First-principles data

When P63/mmc InGaO3(10-12) on F-43m BP(110) is calculated with r²SCAN+rVV10, the work of separation is 2.45 J/m², the shortest distance across is 1.45 Å and the interface dipole is 0.19 eV.